First-principles data

At the r²SCAN+rVV10 level, glassy Ge₂₃In₁₈S₅₉ (remark: a learned potential made the glass) shows a density ρ of 3.818 g cm⁻³, an elastic modulus of 32.363 GPa, a mean number of nearest neighbours of 3.147, a mean nearest-neighbour bond distance of 2.430 Å and a formation energy per atom (E_form) of -0.400 eV atom⁻¹.

According to r²SCAN, AgBSe₂ (I-42d) has a density ρ of 6.01 g cm⁻³, an energy relative to competing phases of 54 meV/atom and an atomization energy per atom of 3.66 eV atom⁻¹.

At the r²SCAN level, the niobium nickel silicide NbNi₂Si₃ (P-4m2) shows a density ρ of 5.754 g cm⁻³, a mean nearest-neighbor separation of 2.382 Å, a lattice parameter a of 3.868 Å, a lattice parameter c of 5.683 Å and a mean distance d_avg of the 4 nearest atoms from the Nb site of 2.455 Å.

According to r²SCAN+rVV10, glassy 84SiO₂-16TiO₂ (mol%) (remark: a learned potential made the glass) has a density ρ of 2.38 g cm⁻³.

At the r²SCAN+rVV10 level, (NH₄)₂Mg₃(SO₄)₃(OH)₂·2H₂O (Cmc2₁) shows a density ρ of 2.37 g cm⁻³.

According to r²SCAN+rVV10, TaNb2Se2S4 (P3m1) has a density ρ of 5.68 g cm⁻³.

Measurements on Rh2O3 (R-3c) find a density of 8.2 g/cm³ (rhombohedral). At the r²SCAN level, rhodium sesquioxide (R-3c) shows a density ρ of 7.96 g cm⁻³, an energy relative to competing phases of 7 meV/atom and an atomization energy per atom of 4.75 eV atom⁻¹.

According to PBEsol, Ti2Co3Cu (R-3m) has a density ρ of 7.704 g cm⁻³, a mean nearest-neighbor separation of 2.463 Å, a lattice parameter a of 4.704 Å, a lattice parameter c of 11.34 Å and a mean distance d_avg of the 16 nearest atoms from the Ti site of 2.774 Å.

At the r²SCAN+rVV10 level, glassy Ge₁₇Te₆₄Se₁₉ (remark: a learned potential made the glass) shows a density ρ of 5.23 g cm⁻³.

Measurements on AlPO4 (berlinite, P3121) find a density of 2.57 g/cm³. According to r²SCAN, aluminum orthophosphate (I4₁) has a density ρ of 2.47 g cm⁻³, an energy relative to competing phases of 284 meV/atom and an atomization energy per atom of 5.63 eV atom⁻¹.

At the r²SCAN+rVV10 level, glassy Ge₂₅Sb₁₆Se₅₉ (remark: a learned potential made the glass) shows a density ρ of 4.740 g cm⁻³, an elastic modulus of 20.829 GPa, a mean number of nearest neighbours of 2.690, a mean nearest-neighbour bond distance of 2.493 Å and a formation energy per atom (E_form) of -0.180 eV atom⁻¹.

At the r²SCAN+U level, the iron iridium oxide Fe₂IrO₆ (P-31m) shows a density ρ of 7.29 g cm⁻³, an energy relative to competing phases of 72 meV/atom and a density of states at the Fermi energy of 0.25 per eV per atom.

According to r²SCAN, the aluminum phosphide Al₉P (Cmc2₁) (NM calculation) has a density ρ of 2.64 g cm⁻³, an atomization energy per atom of 3.62 eV atom⁻¹ and a density of states at the Fermi energy of 0.329 per eV per atom.

According to r²SCAN, D024 TiPd3 (P63/mmc) has a density ρ of 10.33 g cm⁻³, an energy relative to competing phases of -83 meV/atom, an atomization energy per atom of 4.90 eV atom⁻¹ and a density of states at the Fermi energy of 0.31 per eV per atom.

According to r²SCAN+rVV10, glassy 63SiO₂-37MgO (mol%) (remark: a learned potential made the glass) has a density ρ of 2.602 g cm⁻³, an elastic modulus of 85.153 GPa, a mean coordination of the cations of 4.241, a mean nearest-neighbour bond distance of 1.787 Å and a formation energy per atom (E_form) of -2.969 eV atom⁻¹.

According to r²SCAN, Tl₂Te₃O₇ (P-1) has a density ρ of 6.77 g cm⁻³, an energy relative to competing phases of -1 meV/atom and an atomization energy per atom of 3.61 eV atom⁻¹.